DFT results

r2SCAN gives Mg2Sc2Au (space group I4/mmm) an elastic modulus C33 of 81.44 GPa, an elastic modulus C44 of 52.90 GPa, a ν_VRH of 0.255, a longitudinal wave velocity of the polycrystalline aggregate of 4.615 km s⁻¹, a transverse acoustic velocity vT in polycrystalline form of 2.646 km s⁻¹ and a θD^el of 313.7 K.
r2SCAN gives K2YNb6Cl18 (space group R-3) a local magnetic moment on Nb of 0.10 μB.
Experimentally, Nb4N3 (tetragonal, I4/mmm) has a superconducting temperature of 7.2 K. r2SCAN gives gamma-Nb₄N₃ (space group I4/mmm, No. 139) an Eliashberg coupling constant λ of 0.88, a partial λ of the lowest three phonon branches relative to λ_tot of 37 %, a superconducting critical temperature Tc of 10 K, a superconducting Tc from anisotropic theory of 15 K, a McMillan superconducting critical temperature of 11 K and a Tc^AD of 12 K.
r2SCAN+rVV10 predicts that tetragonal Rb₄NpSe₅ (space group I4, No. 79) has a formation energy from the elements of -1.3 eV atom⁻¹.
r2SCAN+rVV10 predicts that an AuSn (0001)/SiGe (110) stack has a shortest distance across the interface of 2.36 Å and an interface dipole potential step ΔV of -0.76 eV.
r2SCAN gives TiPd4Cu (space group C2/m) an unscreened intraband plasma energy of 4.16 eV, a lowest bare plasma energy over all polarisations of 3.46 eV, an energy of the lowest plasmon mode of 8.57 eV, a solar absorptance of an opaque sample of 38 %, a luminous transmittance of a 10 nm thick film of 12 % and a width of the photon-energy range with hyperbolic dispersion of 0.00 eV.
r2SCAN gives 121Sb Mössbauer spectroscopy of tetragonal Ca₂Rh₅Ga₂Sb (space group P4/mbm, No. 127) a Sb isomer shift δ (vs. InSb) of 2.32 mm/s, a Sb quadrupole coupling constant of -4.45 mm/s, a main component Vzz of the EFG tensor at Sb of 10.2 ×10²¹ V/m² and a ηQ(Sb) of 0.00.
r2SCAN+rVV10 predicts that TiNb2Te6 (space group C2/m) has a logarithmic derivative of the magnetic moment with respect to volume of 9.87 and an incompressibility K of 23.7 GPa.